DFT results

| Crystal | Symmetry | Case | Theory | Result |
|---|---|---|---|---|
| HfNbC2 | R-3m | (0001) surface, ending in half a plane of Nb over C | r²SCAN | change in distance of the outermost Nb atoms from the slab midplane on relaxation -0.29 Å |
| ScZr2TiO | P4/mmm | - | r²SCAN | Sc-site Vzz -1.35 ×10²¹ V/m²; scandium electric field gradient (EFG) asymmetry parameter 0.00; absolute value of the nuclear quadrupole coupling constant of scandium 7.18 MHz; highest NQR transition frequency for Sc 1.54 MHz; Zr-site Vzz 2.24 ×10²¹ V/m²; zirconium electric field gradient (EFG) asymmetry parameter 0.34 |
| YTaNbIr2 | I-4m2 | - | r²SCAN | N(EF) with SOC 0.66 per eV per atom; cohesive energy with SOC 6.83 eV/atom |
| rhombohedral Rh3Te8 | R-3 | - | r2SCAN+rVV10 | (ρλ)_max (worst transport axis) 81.9 ×10⁻¹⁶ Ω m² |
| FeOF | I41/a | - | r2SCAN+U | first-neighbor distance r(Fe–O) 1.86 Å; first-neighbor distance r(Fe–F) 2.07 Å |
| orthorhombic Li6NBr3 | Ibca | Br-site vacancy, Wyckoff 8d, x = 0.25, y = 0.23, z = 0 | r2SCAN with HSE06 band edges | E(+1/0) - E_VBM 2.37 eV; E_CBM - E(+1/0) 1.12 eV; E(0/-1) - E_VBM 3.10 eV; E_CBM - E(0/-1) 0.38 eV |
| KAsP2O7 | C2/c | - | r²SCAN | magnetic moment 0.0 μ_B/atom |
| cubic CdS (110) on a GaAs (110) substrate | - | - | r2SCAN+rVV10 with HSE06 band edges | Ev(CdS) - Ev(GaAs) -1.43 eV |
| monoclinic FeCuI2Cl2 | C2 | - | r2SCAN+U+rVV10 shifted to the HSE06 gap | calculated absorption onset relative to the band gap 0.11 eV; direct-transition absorption onset at α = 10 × 10⁴ cm⁻¹ 2.12 eV; direct contribution to the absorption coefficient at 589 nm 9.4 per μm; η_max of an ideal 0.5 μm thick solar cell (direct transitions only) 23.0 % |
| C12H16N4NiO4S | C2/c | - | r2SCAN+rVV10 | formation energy from the elements -0.3 eV/atom |
| Ba2GaNbO6 | Fm-3m | - | r²SCAN | largest phonon frequency in the Brillouin zone 769 1/cm; centroid of the phonon DOS 309 1/cm; θD (from mean phonon frequency) 592 K; largest phonon band gap 125 1/cm; zero-point vibrational energy (ZPVE) 57.4 meV/atom; specific heat cv at 298 K 0.381 J/g·K |
| K2TiO2Se | C2/c | - | r²SCAN | first-neighbor distance r(Ti–O) 1.85 Å; first-neighbor distance r(Ti–Se) 2.45 Å; first-neighbor distance r(K–O) 2.77 Å |